Crystal & Symmetry & Case & Theory & Remark & Surface energy per unit area [J m⁻²] \\
\hline
tetragonal SnSrAs2 & No. 140 & (211) surface plane & r2SCAN+rVV10 & - & 0.69 \\
tetragonal TaTi4Ge3 & No. 140 & (001) surface plane & DFT (r2SCAN) & - & 1.89 \\
MgRuIrGe & F-43m & (110) surface, 8.5 Å film & DFT-PBEsol & - & 1.86 \\
orthorhombic In2PdSc & No. 63 & (001) surface plane, thickness t = 7.3 Å & DFT (r2SCAN) & - & 1.33 \\
monoclinic IrZr4Si4 & No. 12 & (001) surface plane & DFT (r2SCAN) & - & 1.82 \\
rhombohedral RhGaO3 & No. 148 & (10-14) surface plane, O termination above 2 O & DFT (r2SCAN) & - & 1.84 \\
orthorhombic CuCsS & No. 63 & (100) surface plane, thickness t = 7.9 Å & DFT (r2SCAN) & - & 0.34 \\
Ge(SeO3)2 & P21/c & (010) surface & DFT (r2SCAN) & - & 0.69 \\
β-TaLi3O4 & - & (10-1) surface plane & DFT (r2SCAN) & - & 0.90 \\
orthorhombic SnIn2BeAs2P2 & No. 42 & (112) surface plane & DFT (r2SCAN) & - & 0.75 \\
Hf4TiZn5 & P4/mmm & (110) surface, 4.6 Å film & DFT (r2SCAN) & doubtful: the cell's symmetry or starting geometry may have kept it from a lower structure & 1.99 \\
trigonal Be2NbC2 & No. 164 & (0001) surface plane & DFT (r2SCAN) & - & 1.74 \\